First-principles data

With PET-MAD-S 1.6 (machine-learned potential), we obtain for ZrTaTi₂Si₄ (zirconium tantalum titanium silicide) (space group Pmmm, #47) a unit cell volume (Z = 1) of 125.6 Å³.
Calculations on CoSrGe₂O₆ (space group C2/c, #15) with r2SCAN+U yield a unit cell volume (40 atoms) of 504.4 Å³.
With PBE, we obtain for the Cu-Al compound Cu₃Al₅ (space group Pm, #6) a unit cell volume of 115.9 Å³, a number of atoms in the cell of 8 and a volume per atom of 14.48 Å³.
Calculations on SrSn3 (space group R-3m) with r2SCAN yield a unit cell volume (hexagonal axes, Z = 12) of 1425 Å³ and a volume per atom of 29.69 Å³.
Calculations on InCdRbI₄Br₂ (space group C2, #5) with r2SCAN yield a unit cell volume (Z = 2) of 766.0 Å³.
With r2SCAN, we obtain for In₂Sc₄LuY₃N₁₀ (space group C2, #5) a unit cell volume (40 atoms) of 515.7 Å³.
With r2SCAN, we obtain for MgHgSe₂ (magnesium mercury selenide) (space group Pmn2₁, #31) a unit cell volume of 222.6 Å³ and a number of atoms in the cell of 8.
Calculations on Ta₃Ge₂Si₄ (space group C2, #5) with MACE-MPA-0 (machine-learned potential) yield a unit cell volume (Z = 2) of 269.3 Å³ and a volume per atom of 14.96 Å³.
Calculations on ScMgAlO₄ (scandium magnesium aluminum oxide) (space group R3m, #160) with PBEsol yield a unit cell volume (hexagonal axes) of 225.6 Å³ and a number of atoms in the cell of 21.
With r2SCAN, we obtain for KAgZn2F6 (space group P4/mmm) a unit cell volume of 129.9 Å³, a number of formula units Z of 1 and a volume per atom of 12.99 Å³.
Calculations on LaO(O2) (space group Cmcm) with r2SCAN+rVV10 yield a unit cell volume of 212.0 Å³, a number of formula units Z of 4 and a volume per atom of 13.25 Å³.
Calculations on Mo2As2P (space group Cm) with PET-OMat-S (machine-learned potential) yield a unit cell volume of 340.4 Å³, a number of atoms in the cell of 20 and a volume per atom of 17.02 Å³.